r²SCAN+U run on Ba3MnFe2O8 in P-3m1 finished: electrons per atom (filled shells, Ba 5p) = 5.9, band centre from the valence band top (filled shells, Ba 5p) = -10.99 eV, electrons per atom (filled shells, Mn 3d) = 4.8, band centre from the valence band top (filled shells, Mn 3d) = -4.08 eV, electrons per atom (filled shells, Fe 3d) = 5.8, band centre from the valence band top (filled shells, Fe 3d) = -5.05 eV
r²SCAN+U run on monoclinic NaLiNiPO4F in P21/c, no. 14 finished: net moment = 0.2 μB per atom
r²SCAN+rVV10 run on tetragonal BiAg2SrSb in P4/nmm, no. 129 finished: interband ε2 (3 eV) = 17, interband ε2 (5 eV) = 6.0
r²SCAN run on LaNiSn3 in I4mm finished: elastic constant (C11) = 116 GPa, elastic constant (C12) = 60.4 GPa, elastic constant (C13) = 50.9 GPa, elastic constant (C33) = 117 GPa, elastic constant (C44) = 17.5 GPa, elastic constant (C66) = 38.9 GPa
HSE06 with spin–orbit coupling run on InP0.6875Sb0.3125/CdSe heterostructure grown on GaSb(110) finished: hole barrier from the first layer into the second = 0.960 eV, calculated second layer's gap = 1.389 eV
HSE06 run on non-crystalline Zr18.18Al18.18O63.64 (at.%), electrons trapped by the film itself, site average (remark: this method missed its lab check; a learned potential made the glass) finished: vertical level above valence band (charge -1 to 0) = 3.54 eV, vertical level below conduction band (charge -1 to 0) = 1.73 eV, vertical level above valence band (charge -2 to -1) = 3.94 eV, vertical level below conduction band (charge -2 to -1) = 1.33 eV
r²SCAN run on triclinic Ga12Fe7 in P-1, no. 2 finished: net moment = 0.8 μB per atom
r²SCAN+rVV10 run on Zn (0001) on a MoN (10−10) (δ-MoN structure) substrate finished: work of separation = 1.16 J/m², work of adhesion (at most twice the metal's surface energy) = 1.15 J/m², spacing = 1.70 Å